Simulation summary

Crystal  Symmetry  Method  Result
rhombohedral LaAgSSe  R-3m  r2SCAN meta-GGA  cell volume V (hexagonal axes, 24 atoms) 614.9 Å³
monoclinic HfTi<sub>5</sub>N<sub>6</sub>  C2/m  r2SCAN meta-GGA  cell volume V (Z = 2) 237.6 Å³; volume per atom 9.900 Å³
tetragonal BaRh<sub>2</sub>GaAs  I4mm  r2SCAN meta-GGA  cell volume V (10 atoms) 213.6 Å³
orthorhombic TiMnZnPb  Pmm2  PET-OMat-S (machine-learned potential)  cell volume V 71.53 Å³; number of formula units Z 1
hexagonal TiCuAu  P6/mmm  DFT (PBEsol)  cell volume V 178.9 Å³; number of atoms in the cell 12; volume per atom 14.91 Å³
MoFe<sub>2</sub> Laves phase  P6<sub>3</sub>/mmc  r2SCAN meta-GGA  cell volume V 156.5 Å³; number of formula units Z 4
triclinic TcCCl<sub>7</sub>  P-1  r²SCAN+rVV10  cell volume V (Z = 2) 424.4 Å³
orthorhombic MgCd<sub>4</sub>SSe<sub>4</sub>  Imm2  PET-MAD-S 1.6+D3(BJ) (machine-learned potential)  cell volume V 541.3 Å³; number of atoms in the cell 20
BAlP2  R3m  DFT (PBEsol)  cell volume V (hexagonal axes) 190.0 Å³; number of formula units Z 3; volume per atom 15.84 Å³
CaSnCl4  P4/nmm  rev-vdW-DF2  cell volume V 307.7 Å³; number of formula units Z 2
monoclinic Ca<sub>2</sub>PdGa<sub>3</sub>  Cm  r2SCAN meta-GGA  cell volume V (12 atoms) 248.0 Å³
tetragonal VMoO<sub>5</sub>  P4/n  r2SCAN meta-GGA  cell volume V (14 atoms) 184.2 Å³